DFT results

r2SCAN run on ScZrTc4 in F-43m finished: conventional cell volume (Z = 4) = 405.4 Å³, volume per atom = 16.89 Å³
r2SCAN run on Al6Co5FeAs2 in No. 8 finished: unit cell volume (Z = 2) = 393.4 Å³
PBEsol run on ordered Ga0.4Al0.6P0.4Sb0.6 in No. 160 finished: unit cell volume (hexagonal axes) = 756.7 Å³, number of atoms in the cell = 30
r2SCAN run on ordered Ge1.75Si0.25C in No. 156 finished: unit cell volume = 181.0 Å³, number of atoms in the cell = 12, volume per atom = 15.08 Å³
r2SCAN run on SnYI5 in No. 12 finished: cell volume = 1271 Å³, number of formula units Z = 4
vdW-DF-cx run on fluorite-type PtAl2 finished: conventional cell volume (12 atoms) = 206.4 Å³, volume per atom = 17.20 Å³
B3LYP run on AlMnCu2 Heusler alloy in No. 225 finished: cell volume (16 atoms) = 219.7 Å³
r2SCAN run on ordered In0.25Ga0.75P in No. 115 finished: unit cell volume (8 atoms) = 172.2 Å³